Computed values

## PuHSe (P-6m2)
r2SCAN results
formation energy relative to the convex hull: 0.0 meV per atom
atomisation energy per atom: 4.15 eV atom⁻¹
DOS at E_F: 0.13 per eV per atom
Sommerfeld constant without mass enhancement: 0.90 mJ/(mol K²)
ρ: 10.08 g/cc
formation energy per atom including spin-orbit coupling: -1.435 eV atom⁻¹

## tetragonal La2PtCuAs2O2 (P-4m2)
r2SCAN results
formation energy relative to the convex hull: 25 meV per atom
atomisation energy per atom: 5.60 eV atom⁻¹
DOS at E_F: 0.33 per eV per atom
Sommerfeld constant without mass enhancement: 6.32 mJ/(mol K²)
ρ: 8.11 g/cc
formation energy per atom including spin-orbit coupling: -1.993 eV atom⁻¹

## monoclinic Np2BrCl8 (C2/m)
r2SCAN+rVV10 results
formation energy relative to the convex hull: 113 meV per atom
atomisation energy per atom: 3.86 eV atom⁻¹
DOS at E_F: 0.33 per eV per atom
Sommerfeld constant without mass enhancement: 8.6 mJ/(mol K²)
ρ: 3.92 g/cc
formation energy per atom including spin-orbit coupling: -1.882 eV atom⁻¹

## orthorhombic strontium silver oxide (Sr2AgO3) (Immm)
r2SCAN results
formation energy relative to the convex hull: 0.0 meV per atom
atomisation energy per atom: 4.61 eV atom⁻¹
DOS at E_F: 0.10 per eV per atom
Sommerfeld constant without mass enhancement: 1.44 mJ/(mol K²)
ρ: 5.85 g/cc

## hexagonal Cu2Au3Zn3 intermetallic (P-62m)
r2SCAN results
formation energy relative to the convex hull: 38 meV per atom
atomisation energy per atom: 2.95 eV atom⁻¹
DOS at E_F: 0.27 per eV per atom
Sommerfeld constant without mass enhancement: 5.04 mJ/(mol K²)
ρ: 12.42 g/cc
formation energy per atom including spin-orbit coupling: -0.155 eV atom⁻¹

## tetragonal Sr2PtGa7 intermetallic (P-4m2)
r2SCAN results
formation energy relative to the convex hull: 47 meV per atom
atomisation energy per atom: 3.49 eV atom⁻¹
DOS at E_F: 0.33 per eV per atom
Sommerfeld constant without mass enhancement: 7.9 mJ/(mol K²)
ρ: 6.97 g/cc
formation energy per atom including spin-orbit coupling: -0.566 eV atom⁻¹

## K3Ag2PbF9 (P-3m1)
r2SCAN results
formation energy relative to the convex hull: 66 meV per atom
atomisation energy per atom: 3.49 eV atom⁻¹
DOS at E_F: 0.28 per eV per atom
Sommerfeld constant without mass enhancement: 9.9 mJ/(mol K²)
ρ: 4.40 g/cc
formation energy per atom including spin-orbit coupling: -2.204 eV atom⁻¹

## rhombohedral Nb4Rh intermetallic (R-3m)
r2SCAN results
formation energy relative to the convex hull: 81 meV per atom
atomisation energy per atom: 6.41 eV atom⁻¹
DOS at E_F: 0.76 per eV per atom
Sommerfeld constant without mass enhancement: 9.00 mJ/(mol K²)
ρ: 9.25 g/cc

## hexagonal Hf2MnCo3 intermetallic (P6_3/mmc)
r2SCAN results
formation energy relative to the convex hull: 99 meV per atom
atomisation energy per atom: 5.29 eV atom⁻¹
DOS at E_F: 0.81 per eV per atom
Sommerfeld constant without mass enhancement: 11.46 mJ/(mol K²)
ρ: 11.61 g/cc
formation energy per atom including spin-orbit coupling: -0.269 eV atom⁻¹

## cubic EuHg2In intermetallic (Fm-3m)
r2SCAN results
formation energy relative to the convex hull: 0.0 meV per atom
atomisation energy per atom: 1.88 eV atom⁻¹
DOS at E_F: 0.47 per eV per atom
Sommerfeld constant without mass enhancement: 4.40 mJ/(mol K²)
ρ: 10.98 g/cc
formation energy per atom including spin-orbit coupling: -0.542 eV atom⁻¹

## monoclinic ZrTe2S (P2_1/m)
r2SCAN+rVV10 results
formation energy relative to the convex hull: 55 meV per atom
atomisation energy per atom: 4.56 eV atom⁻¹
DOS at E_F: 0.18 per eV per atom
Sommerfeld constant without mass enhancement: 1.68 mJ/(mol K²)
ρ: 5.72 g/cc
formation energy per atom including spin-orbit coupling: -1.038 eV atom⁻¹

## cubic perovskite BaVO3
r2SCAN+U results
formation energy relative to the convex hull: 95 meV per atom
DOS at E_F: 0.30 per eV per atom
Sommerfeld constant without mass enhancement: 3.50 mJ/(mol K²)
ρ: 6.42 g/cc

## Mg5PdIn2 (I4/mmm)
r2SCAN results
formation energy relative to the convex hull: 77 meV per atom
atomisation energy per atom: 2.41 eV atom⁻¹
DOS at E_F: 0.35 per eV per atom
Sommerfeld constant without mass enhancement: 6.56 mJ/(mol K²)
ρ: 4.66 g/cc

## hexagonal Hf3NiBe2Al3 intermetallic (P-62m)
r2SCAN results
formation energy relative to the convex hull: 0.0 meV per atom
atomisation energy per atom: 5.22 eV atom⁻¹
DOS at E_F: 0.30 per eV per atom
Sommerfeld constant without mass enhancement: 6.48 mJ/(mol K²)
ρ: 8.47 g/cc
formation energy per atom including spin-orbit coupling: -0.545 eV atom⁻¹

## YbAl3AmO7 (Cmm2)
r2SCAN results
formation energy relative to the convex hull: 0.0 meV per atom
atomisation energy per atom: 6.24 eV atom⁻¹
DOS at E_F: 0.87 per eV per atom
Sommerfeld constant without mass enhancement: 24.6 mJ/(mol K²)
ρ: 6.56 g/cc
formation energy per atom including spin-orbit coupling: -3.328 eV atom⁻¹

## Y2RuZn16 (R3m)
r2SCAN results
formation energy relative to the convex hull: 15 meV per atom
atomisation energy per atom: 2.27 eV atom⁻¹
DOS at E_F: 0.36 per eV per atom
Sommerfeld constant without mass enhancement: 16.3 mJ/(mol K²)
ρ: 7.50 g/cc

## Nd2Rh3Ge5 (Ibam)
r2SCAN results
formation energy relative to the convex hull: 0.0 meV per atom
DOS at E_F: 0.42 per eV per atom
Sommerfeld constant without mass enhancement: 10.0 mJ/(mol K²)
ρ: 8.69 g/cc
total magnetic moment without the 4f contribution: 0.00 μB per formula unit

## tetragonal Ca2Ag3Zn4Al intermetallic (P-4m2)
r2SCAN results
formation energy relative to the convex hull: 60 meV per atom
atomisation energy per atom: 2.44 eV atom⁻¹
DOS at E_F: 0.46 per eV per atom
Sommerfeld constant without mass enhancement: 10.9 mJ/(mol K²)
ρ: 5.78 g/cc

## cubic lanthanum tantalum oxide (LaTa4O12) (Im-3m)
r2SCAN results
formation energy relative to the convex hull: 104 meV per atom
atomisation energy per atom: 7.18 eV atom⁻¹
DOS at E_F: 0.20 per eV per atom
Sommerfeld constant without mass enhancement: 7.8 mJ/(mol K²)
ρ: 7.16 g/cc
formation energy per atom including spin-orbit coupling: -3.070 eV atom⁻¹

## Ca5MgNi4 (C2/m)
r2SCAN results
formation energy relative to the convex hull: 78 meV per atom
atomisation energy per atom: 3.11 eV atom⁻¹
DOS at E_F: 0.68 per eV per atom
Sommerfeld constant without mass enhancement: 16.0 mJ/(mol K²)
ρ: 3.04 g/cc

## τ-boride Ti2Co21B6
r2SCAN results
formation energy relative to the convex hull: 50 meV per atom
atomisation energy per atom: 5.25 eV atom⁻¹
DOS at E_F: 0.79 per eV per atom
Sommerfeld constant without mass enhancement: 53.9 mJ/(mol K²)
ρ: 8.22 g/cc

## trigonal Sr2RuZn6 intermetallic (P-3m1)
r2SCAN results
formation energy relative to the convex hull: 91 meV per atom
atomisation energy per atom: 2.21 eV atom⁻¹
DOS at E_F: 0.48 per eV per atom
Sommerfeld constant without mass enhancement: 10.26 mJ/(mol K²)
ρ: 6.21 g/cc

## tetragonal strontium nickel palladium antimonide (Sr2Ni3PdSb4) (P-4m2)
r2SCAN results
formation energy relative to the convex hull: 4 meV per atom
atomisation energy per atom: 3.82 eV atom⁻¹
DOS at E_F: 0.56 per eV per atom
Sommerfeld constant without mass enhancement: 13.1 mJ/(mol K²)
ρ: 7.37 g/cc
formation energy per atom including spin-orbit coupling: -0.634 eV atom⁻¹

## tetragonal Hf4NiPt intermetallic (I422)
r2SCAN results
formation energy relative to the convex hull: 25 meV per atom
atomisation energy per atom: 6.53 eV atom⁻¹
DOS at E_F: 0.75 per eV per atom
Sommerfeld constant without mass enhancement: 10.56 mJ/(mol K²)
ρ: 14.29 g/cc
formation energy per atom including spin-orbit coupling: -0.573 eV atom⁻¹